RhZnGe [P4/nmm] / r2SCAN meta-GGA / ω_p: 5.56 eV / rms band velocity at the Fermi level: 7.20 ×10⁵ m/s / λ × ρ_0: 11.8 ×10⁻¹⁶ Ω m² / ω_p,min: 4.19 eV / maximum plasma frequency: 6.13 eV / best-axis ρλ: 9.69 ×10⁻¹⁶ Ω m²
PtRhFeNb [Pmmm] / r2SCAN meta-GGA / ω_p: 4.40 eV / rms band velocity at the Fermi level: 5.61 ×10⁵ m/s / λ × ρ_0: 15.7 ×10⁻¹⁶ Ω m² / ω_p,min: 4.27 eV / maximum plasma frequency: 4.50 eV / best-axis ρλ: 14.2 ×10⁻¹⁶ Ω m²